Crystal	Space group	Case	Method	Result
Ba6HfO8	Fm-3m	-	r2SCAN	Fröhlich polaron constant α of conduction electrons 2.92; electron polaron binding energy 162 meV; electron polaron mass 1.1 m0; Fröhlich coupling constant α for holes 4.61; hole polaron binding energy 263 meV; hole-polaron mass m_pol 5.8 m0
NdPtSi	I4_1md	-	r2SCAN	mass per unit volume 9.54 g/cm^3; formation energy with respect to competing phases -59 meV/atom; electronic DOS g(EF) 0.66 per eV per atom
ZnW8N9	Cc	intermediate pair	r2SCAN	shortest Zn–Zn distance 4.051 Å
Zn3(AsO4)2	P21/c	-	r2SCAN	mean force-constant self-term for Zn 157 N/m; mean force-constant self-term for As 769 N/m; mean force-constant self-term for O 267 N/m
Mg2Ta2VO8	C2/c	-	r2SCAN+U	dNN(Ta–O) 1.83 Å; dNN(Mg–O) 1.98 Å; dNN(V–O) 2.12 Å
K2LiAgSe2	Ibam	-	r2SCAN+rVV10 shifted to the HSE06 gap	calculated absorption onset energy minus bandgap 0.13 eV; photon energy at which the direct absorption coefficient reaches 10 μm⁻¹ 3.50 eV; optical absorption coefficient for vertical transitions at a wavelength of 589 nm 0.00 per μm; ideal solar conversion efficiency of a 0.5 micron thick PV cell without phonon-assisted absorption 13.2 %
C15H21BrO2	P2_1	-	r2SCAN+rVV10	volume 8.3 Å^3/atom
BaCu4SnP2	P4/mmm	-	r2SCAN	lightness (L*) 71; CIELAB a* 1; CIE b* 13; CIELAB chroma 13
Li4Y3NpTe8	R-3m	-	r2SCAN+rVV10	mh (∥ ab) 0.41 m0; hole mass parallel to the c-axis 8.3 m0
SrBeSbH	P3m1	(11-20) facet, 4.2 Å thick layer	PBEsol	surface electron affinity χ 3.06 eV
CsCl-type LaTl	Pm-3m	-	r2SCAN+rVV10	net magnetization 0.00 μ_B/atom
BaAgPuTe3	Cmcm	-	r2SCAN+rVV10	average QTAIM atomic volume of Ag 22.4 Å3; average QTAIM atomic volume of Ba 28.6 Å3; average QTAIM atomic volume of Pu 22.8 Å3; average QTAIM atomic volume of Te 41.1 Å3